Simulation summary

At the PBEsol+SOC level, the lanthanum platinum boride LaPt₂B (P6₂22) shows a ħω_p,a of 2.2 eV and a ħω_p,c of 3.0 eV.
According to r2SCAN, Mo2N (Pmmn) has a plasma frequency ωp of 4.3 eV, a root-mean-square Fermi velocity of 0.51 ×10⁶ m/s, a spin-summed Fermi-level DOS of 0.33 per eV per atom, a λe-ph of 0.44, a transport electron-phonon coupling constant of 0.47 and a λtr-weighted median phonon energy of 25 meV.
According to r2SCAN, LaY5In6 (Immm) has a ħω_p,a of 3.6 eV, a b-axis plasma energy of 3.1 eV and a ħω_p,c of 3.3 eV.
At the PBEsol level, intermetallic HoCo₃Cu₂ (P6/mmm) shows a plasma energy of the carriers of each spin of 2.1 eV, a Fermi-level DOS for each spin direction of 0.41 per eV per atom, an electron-phonon coupling strength for carriers of either spin of 0.25 and a transport electron-phonon coupling constant for each spin channel of 0.27.
At the r2SCAN level, CaAuAl (Pnma) shows a plasma frequency ωp of 4.0 eV, a root-mean-square Fermi velocity of 0.64 ×10⁶ m/s, an Allen–Dynes logarithmically averaged phonon energy of 14 meV, a coupling-weighted RMS phonon energy of 20 meV, a product λ⟨ω²⟩ of electron-phonon coupling strength and mean-square phonon energy of 110 meV² and a phonon energy at 50% of the integrated e-ph coupling strength λ of 17 meV.
At the r2SCAN level, Heusler Au₂HoIn shows a plasma frequency ωp of 6.5 eV, a root-mean-square Fermi velocity of 0.94 ×10⁶ m/s, a spin-summed Fermi-level DOS of 0.38 per eV per atom, a λe-ph of 0.68, a transport electron-phonon coupling constant of 0.69 and a λtr-weighted median phonon energy of 5.4 meV.
At the r2SCAN level, the platinum tin silicide PtSnSi (R3̄m) shows a plasma frequency ωp of 7.1 eV, a root-mean-square Fermi velocity of 1.05 ×10⁶ m/s, an Allen–Dynes logarithmically averaged phonon energy of 8.9 meV, a coupling-weighted RMS phonon energy of 15 meV, a product λ⟨ω²⟩ of electron-phonon coupling strength and mean-square phonon energy of 160 meV² and a phonon energy at 50% of the integrated e-ph coupling strength λ of 8.0 meV.
According to r2SCAN, the holmium rhodium tin silicide Ho₃Rh₉Sn₃Si₂ (P6̄2m) has a ħω_p,a of 1.3 eV and a ħω_p,c of 3.7 eV.
At the r2SCAN level, Cu2ZrIn (Fm-3m) shows a plasma frequency ωp of 5.2 eV, a root-mean-square Fermi velocity of 0.73 ×10⁶ m/s, a spin-summed Fermi-level DOS of 0.32 per eV per atom, a λe-ph of 0.32, a transport electron-phonon coupling constant of 0.37 and a λtr-weighted median phonon energy of 12 meV.
At the r2SCAN level, T2-B₂SiV₅ shows a ħω_p,a of 3.0 eV and a ħω_p,c of 3.3 eV.
At the PBEsol+SOC level, the platinum zinc phosphide Pt₅ZnP (P4/mmm) shows a ħω_p,a of 3.8 eV and a ħω_p,c of 3.6 eV.
At the PBEsol+SOC level, ZrRe2 (P63/mmc) shows a ħω_p,a of 3.2 eV and a ħω_p,c of 3.4 eV.
According to r2SCAN, intermetallic ErZn₁₂ (I4/mmm) has a ħω_p,a of 5.2 eV and a ħω_p,c of 7.2 eV.
At the r2SCAN level, C15 Cr₂Ta shows a plasma frequency ωp of 4.2 eV, a root-mean-square Fermi velocity of 0.32 ×10⁶ m/s, an Allen–Dynes logarithmically averaged phonon energy of 21 meV, a coupling-weighted RMS phonon energy of 26 meV, a product λ⟨ω²⟩ of electron-phonon coupling strength and mean-square phonon energy of 500 meV² and a phonon energy at 50% of the integrated e-ph coupling strength λ of 22 meV.
According to r2SCAN, intermetallic BaLaRh₄ (F4̄3m) has a plasma frequency ωp of 4.1 eV, a root-mean-square Fermi velocity of 0.43 ×10⁶ m/s, a spin-summed Fermi-level DOS of 0.65 per eV per atom, a λe-ph of 0.50, a transport electron-phonon coupling constant of 0.52 and a λtr-weighted median phonon energy of 12 meV.
According to PBEsol, MnIrZn2 (I4/mmm) has a plasma frequency of the majority-spin carriers of 4.9 eV, a majority-spin density of states at the Fermi level of 0.17 per eV per atom, an electron-phonon coupling strength in the majority-spin channel of 0.26, an electron–phonon transport coupling constant λtr for majority-spin carriers of 0.25, a minority-spin plasma energy of 3.7 eV and a N(EF) for minority spin of 0.32 per eV per atom.